Simulation summary

Crystal	Symmetry	Functional	Remark	Seebeck coefficient along the maximum-conductivity direction at zero doping and T = 300 K [μV/K]	Seebeck coefficient along the maximum-conductivity direction at zero doping and T = 600 K [μV/K]	Seebeck coefficient along the maximum-conductivity direction at zero doping and T = 900 K [μV/K]	Undoped Seebeck coefficient along the second-best conducting direction at 300 K [μV/K]	Undoped Seebeck coefficient along the second-best conducting direction at 600 K [μV/K]	Undoped Seebeck coefficient along the second-best conducting direction at 900 K [μV/K]
Ag2HgGeTeSe3	Cm, no. 8	r2SCAN + SOC	The undoped crystal's own electrons and holes change the coefficient by 10 μV/K or more up to 10¹⁹ per cm³ at 300 K, up to 10²⁰ at 600 K and up to 10²⁰ at 900 K, and the second set's often at heavier doping and lower temperature too. Those values, of which some even have their sign reversed, hang on the gap, and on giving electrons and holes the same relaxation time. r2SCAN usually makes a gap too narrow. HSE06 gives these bands a gap of 0.35 eV	-5	19	11	-84	-73	-93